Task: estimate the r²SCAN+rVV10 result for triclinic Mg2WMo5S8 (P1).
Answer: shear modulus 52 GPa and Young's modulus 133 GPa

Q: What does r²SCAN with HSE06 band edges give for an Ag vacancy defect in monoclinic AgIn(SO4)2 (C2/m) (remark: further charges may be stable)?
A: The transition level above valence band (0/-1) is 1.32 eV and the transition level below conduction band (0/-1) is 2.99 eV.